Simulation summary

## Na3Mn2SbO6 [C2/m], at 300 K
r2SCAN+U results
median mean free path of heat carriers: 32 nm
v_median of heat-carrying phonons: 3.5 km s⁻¹
median lifetime of heat-carrying phonons: 8.9 ps

## Hf2In [I4/mcm, no. 140], (111)-oriented surface
DFT (r2SCAN) results
WF: 4.00 eV

## Hg3Zn4Se7 [R3, no. 146]
r2SCAN+rVV10 results
hole conductivity effective mass (directional harmonic mean): 0.152 m0

## Fe2CoGe [F-43m]
DFT (r2SCAN) results
incompressibility: 179 GPa